Calculated properties

When Sr2Cu2ZnO2Se2 (space group No. 139) is calculated with r²SCAN+SOC (remark: The undoped crystal's own electrons and holes change the coefficient by 10 μV/K or more up to 10¹⁸ per cm³ at 900 K, and the second set's often at heavier doping and lower temperature too. Those values hang on the gap, and on giving electrons and holes the same relaxation time. r2SCAN usually makes a gap too narrow. HSE06 gives these bands a gap of 1.86 eV), the undoped conductivity σ divided by scattering time τ at 600 K is 0.00013 ×10¹⁸ per Ω m s and the undoped conductivity σ divided by scattering time τ at 900 K is 0.0088 ×10¹⁸ per Ω m s.
When RhPt5 (space group No. 12) is calculated with r²SCAN, the bulk resistivity times mean free path along the axis where the product is largest is 6.08 ×10⁻¹⁶ Ω m² and the spin polarisation of the current is 3 %.
When 1T-TiS2 (space group P-3m1) is calculated with revPBE (remark: it relaxed far from the starting structure), the formation energy per atom is -1.3 eV atom⁻¹. Measurements on TiS2 (P-3m1) find a formation enthalpy of -407.1 kJ/mol (298 K).
We ran r²SCAN+rVV10 on C22H14BrN3 (space group No. 9) and found that its electron effective mass at 19° from [101] is 17 m_0.
We ran r²SCAN on La4Pt3Au5 (space group No. 6) and found that its elastic stiffness C11 is 120 GPa, its elastic stiffness C12 is 87.5 GPa, its elastic stiffness C13 is 64.8 GPa, its elastic stiffness C22 is 128 GPa, its elastic stiffness C23 is 88.8 GPa and its elastic stiffness C33 is 150 GPa.
When HfTi2Pd4As4 (space group No. 6) is calculated with HSE06+SOC, the largest principal value of the undoped σ/τ tensor at 300 K is 30 ×10¹⁸ per Ω m s, the largest principal value of the undoped σ/τ tensor at 600 K is 31 ×10¹⁸ per Ω m s, the largest principal value of the undoped σ/τ tensor at 900 K is 34 ×10¹⁸ per Ω m s, the second-largest principal value of intrinsic σ/τ at 300 K is 19 ×10¹⁸ per Ω m s, the second-largest principal value of intrinsic σ/τ at 600 K is 21 ×10¹⁸ per Ω m s and the second-largest principal value of intrinsic σ/τ at 900 K is 23 ×10¹⁸ per Ω m s.
When perovskite GdMnO3 (absolute temperature 300 K) is calculated with r²SCAN+U, the cubic anharmonic force as a percentage of the harmonic force at classical thermal displacements is 15, the 100 × τ_4ph⁻¹/τ_total⁻¹ for heat-carrying modes is 6 and the percentage of κ_lat carried by phonon coherences is 7.
When Y2HfTi3Ir4 (space group No. 21) (+1.6% [100] uniaxial strain) is calculated with r²SCAN, the largest Hf–ligand distance in the first coordination shell is 2.618 Å and the mean lateral strain ε_lat is -0.514 %.
We ran r²SCAN on HfNbMo (space group No. 38) and found that its interband ε2 at 0.5 eV is 79, its interband ε2 at 0.75 eV is 58, its interband ε2 at 1 eV is 53, its interband ε2 at 1.25 eV is 45, its interband ε2 at 1.5 eV is 42 and its interband ε2 at 2 eV is 33.
We ran r²SCAN+rVV10 with HSE06 band edges on the Fm-3m Pd(111)/C2/m HgCdO2(100) contact (remark: this method failed a lab check: a barrier's change between two metals on one substrate) and found that its electron barrier height is 0.24 eV and its hole barrier height is 1.61 eV.
When Cl substituting for O in Y4O (space group Pm-3m) (1 in 8) is calculated with optPBE-vdW, the D(E) averaged from about 0.4 eV below to about 0.4 eV above EF is 1.204 states/eV per atom.
We ran r²SCAN+rVV10 on TlAuSe (space group No. 129) and found that its formation energy per atom is -0.1 eV atom⁻¹.
We ran r²SCAN on CaV6O16 (space group Pm) and found that its formation energy per atom is -2.6 eV atom⁻¹.
We ran HSE on interstitial H next to interstitial N in monoclinic HfO2 (space group P21/c) (remark: H_i–N_i(-2) can rearrange into a lower defect; the host may rearrange around H_i–N_i(-2); H_i–N_i can rearrange into a lower defect) and found that its ε(0/2-) − Ev is 3.32 eV and its Ec − ε(0/2-) is 2.36 eV.
We ran r²SCAN on La2ScCu2 (space group P4/mbm) and found that its unscreened free-electron (Drude) plasma energy is 2.90 eV, its lowest plasmon excitation energy is 11.53 eV, its localized surface plasmon resonance quality factor −ε1/ε2 at 633 nm is 0.69, its percentage of solar radiation absorbed by an opaque slab is 36 %, its T_lum (film thickness 10 nm) is 40 % and its hyperbolic spectral bandwidth Δ(ħω) is 0.00 eV.
We ran r²SCAN on cubic antiperovskite Ca3AuN (remark: has imaginary modes) and found that its frequency of the most unstable phonon mode is -35 1/cm and its max. phonon frequency is 417 1/cm.